Simulation summary

| Crystal | Space group | Method | Remark | Result |
|---|---|---|---|---|
| orthorhombic Y2CoRu2 | No. 71 | r2SCAN | another spin order may be lower | net magnetic moment 1.61 μB per formula unit |
| orthorhombic Ru3Zn | No. 57 | r2SCAN | - | total spin moment 0.00 μB/formula unit |
| orthorhombic DyVO3 | No. 62 | r²SCAN+U | 4f moments left out | magnetic moment 0.00 μB/formula unit |
| monoclinic K2BaTe2 | No. 12 | r²SCAN+rVV10 | - | total spin moment 0.00 μB per formula unit |
| orthorhombic MnAuInTe3 | No. 63 | r²SCAN+rVV10 | - | net magnetic moment 3.93 μB per formula unit |
| tetragonal Ni4P | No. 114 | r2SCAN | - | total magnetic moment per formula unit 0.00 μB |
| Mg3Ti2VN6 | P-1 | r2SCAN | - | net magnetic moment 0.00 μB per formula unit |
| tetragonal Fe5CoNi4 | No. 123 | HSE06 | another spin order may be lower | net moment 19.72 μB/formula unit |